MnGeO₃ ilmenite by r²SCAN+U => net magnetic moment 0.0 μB/atom
Sc₂Hf₃Fe₂ (C2/m) by r²SCAN + spin-orbit coupling => magnetic anisotropy constant 0.84 MJ/m³, magnetic anisotropy energy 0.36 meV per magnetic atom
K₂CeSi₃O₉ (P6₃/m) by r2SCAN => energy above hull 0.0 meV/atom, cohesive energy 6.03 eV/atom, density 3.25 g/cm³
K₃Ca₂MoO₆ (C2/m) by r²SCAN+U => energy above hull 32 meV/atom, density 3.64 g/cm³